Q: What does r2SCAN+U+rVV10 shifted to the HSE06 gap give for Na3MnBr6 (space group C2/c)?
A: The refractive index at long wavelengths is 2.12, the electronic permittivity is 4.48, the refractive index at 589 nm is 1.44, the birefringence at long wavelengths is 0.364, the birefringence at 589 nm is 0.334 and the onset of direct absorption at 1 per μm is 0.96 eV.

Task: estimate the r2SCAN meta-GGA result for Y3Mg2Au3Cd (space group Amm2).
Answer: volume 23 Å³ per atom

Q: What does rVV10 give for PtSeSO8 (space group Cm) (-0.8% biaxial strain in the (010) plane)?
A: The lowest optical phonon at the zone centre (negative if imaginary) is 71.55 cm⁻¹.

Task: estimate the r2SCAN+rVV10 with HSE06 band edges result for Pm-3m ErMg(110) on P3121 Te(10-10) (remark: this method failed a lab check: a barrier's change between two metals on one substrate; 4f levels left out).
Answer: electron barrier 0.45 eV and hole barrier -0.04 eV

Q: What does r2SCAN meta-GGA give for ZrCuGe2 (space group P4/nmm)?
A: The electron phonon coupling lambda is 0.44, the three lowest branches share of lambda is 14 %, the superconducting temperature is 0.69 K, the superconducting temperature anisotropic is 0.80 K, the superconducting temperature by McMillan's formula is 0.77 K and the superconducting temperature by Allen and Dynes formula is 0.78 K.

Q: What does r2SCAN meta-GGA give for In3GaN4 (space group Cm)?
A: The specific heat at 300 K is 0.327 J/(g K).

Q: What does r2SCAN+rVV10 give for Pm-3m KMgF3(110) on I-42d CuGaS2(101)?
A: The work of separation is 0.754 J/m², the shortest distance across is 1.94 Å and the interface dipole is -1.63 eV.

Q: What does HSE06 hybrid DFT give for Cs2KLaCl6 (space group Fm-3m)?
A: The computed band gap is 6.4 eV.

Q: What does r2SCAN meta-GGA give for Ba2LaNpO6 (space group P2_1/c)?
A: The hole mass (at 19° from the normal to the bc plane) is 9.3 m_e and the hole mass (along b) is 10 m_e.

Q: What does r2SCAN meta-GGA give for LaMgPdSn2 (space group I-4m2)?
A: The interband ε2 (0.5 eV) is 9.6, the interband ε2 (0.75 eV) is 27, the interband ε2 (1 eV) is 46, the interband ε2 (1.25 eV) is 22, the interband ε2 (1.5 eV) is 20 and the interband ε2 (2 eV) is 17.

Q: What does r2SCAN meta-GGA give for Mo12PtSi3 (space group Pmmm)?
A: The width of hyperbolic range is 0.00 eV and the mean interband ε2 from 800 to 2500 nm is 60.

Task: estimate the r2SCAN meta-GGA result for the (101) BaSrCu2O4 surface (space group P4/mmm).
Answer: work function 3.4 eV

Q: What does r2SCAN+U+rVV10 give for Cu5O4Cl (space group P21/m)?
A: The bulk modulus is 103 GPa.

Task: estimate the r2SCAN+rVV10 result for AsSeS5 (space group P1).
Answer: shear modulus 4 GPa and Young's modulus 11 GPa

Task: estimate the r2SCAN+rVV10 result for Rb3YNp2Te6 (space group C2/m).
Answer: hole mass (along b) 1.5 m_e, hole mass (at 9° from a) 3.1 m_e and hole mass (at 9° from the normal to the ab plane) 7.6 m_e

Task: estimate the r2SCAN meta-GGA result for Sc4PtZnGa2 (space group R-3m).
Answer: reflectance (450 nm) 46 %, reflectance (550 nm) 47 %, reflectance (633 nm) 49 % and reflectance (650 nm) 49 %